{"formula": "MoW–a-ZrO2 interface", "xc": "r2SCAN meta-GGA", "remark": "a learned potential made the glass", "vacuum work function of the electrode cleaved from the insulator [eV]": 4.083, "work of separation with slabs frozen at the interface geometry [J m-2]": 2.900}
{"formula": "V3Mn–a-ZrO2 interface", "xc": "r2SCAN meta-GGA", "remark": "a learned potential made the glass", "vacuum work function of the electrode cleaved from the insulator [eV]": 3.904, "work of separation with slabs frozen at the interface geometry [J m-2]": 3.638}
{"formula": "crystalline Cu–a-HfO2 interface", "xc": "r2SCAN meta-GGA", "remark": "a learned potential made the glass", "vacuum work function of the electrode cleaved from the insulator [eV]": 4.941, "work of separation with slabs frozen at the interface geometry [J m-2]": 0.620}
{"formula": "largely disordered Zn3W–a-ZrO2 interface, with 2 interfacial O atoms per nm²", "xc": "r2SCAN meta-GGA", "remark": "a learned potential made the glass", "vacuum work function of the electrode cleaved from the insulator [eV]": 4.732, "work of separation with slabs frozen at the interface geometry [J m-2]": 2.298}
{"formula": "IrNi–a-HfO2 interface", "xc": "r2SCAN meta-GGA", "remark": "a learned potential made the glass", "vacuum work function of the electrode cleaved from the insulator [eV]": 4.630, "work of separation with slabs frozen at the interface geometry [J m-2]": 2.069}
{"formula": "crystalline NbZr–a-HfO2 interface, with 2 interfacial O atoms per nm²", "xc": "r2SCAN meta-GGA", "remark": "a learned potential made the glass", "vacuum work function of the electrode cleaved from the insulator [eV]": 3.414, "work of separation with slabs frozen at the interface geometry [J m-2]": 2.935}
{"formula": "Sc3Ir–a-ZrO2 interface", "xc": "r2SCAN meta-GGA", "remark": "a learned potential made the glass", "vacuum work function of the electrode cleaved from the insulator [eV]": 3.23, "work of separation with slabs frozen at the interface geometry [J m-2]": 4.21}
{"formula": "Ba3Tl–a-ZrO2 interface", "xc": "r2SCAN meta-GGA", "remark": "a learned potential made the glass", "vacuum work function of the electrode cleaved from the insulator [eV]": 2.344}